cubic ScVZn4 intermetallic (F-43m) by r2SCAN meta-GGA => net spin moment 0.54 μ_B/atom
orthorhombic SrCa14Y intermetallic (Amm2) by r2SCAN meta-GGA => net spin moment 0.00 μ_B/atom
orthorhombic Sr2YBiCu2O7 (Ima2) by r²SCAN+U => net spin moment 0.00 μ_B/atom
triclinic Li11Mn12(BO3)12 (P1) by r²SCAN+U (remark: the magnetic order is undecided) => net spin moment 0.13 μ_B/atom
orthorhombic VFeIr2 intermetallic (Pmmm) by rSCAN (remark: doubtful) => net spin moment 0.70 μ_B/atom
tetragonal Mn2IrCo2PdAl2 (P-4m2) by r2SCAN meta-GGA => net spin moment 1.15 μ_B/atom
monoclinic titanium niobium sulfide TiNbS4 (C2/m) by optB86b-vdW => net spin moment 0.00 μ_B/atom
rhombohedral Zr2PdAl3 intermetallic (R-3m) by r2SCAN meta-GGA => net spin moment 0.29 μ_B/atom
tetragonal Ba2CuO2Se (P4/mmm) by r2SCAN meta-GGA => net spin moment 0.00 μ_B/atom
TiAlCo4 (F-43m) by r2SCAN meta-GGA (remark: doubtful: two programs disagree under PBEsol) => net spin moment 0.88 μ_B/atom
Y8P3S4 (C2/m) by r2SCAN meta-GGA => net spin moment 0.00 μ_B/atom
rhombohedral rhodium hydride Rh2H (R-3m) by r2SCAN meta-GGA (remark: the magnetic order is undecided) => net spin moment 0.44 μ_B/atom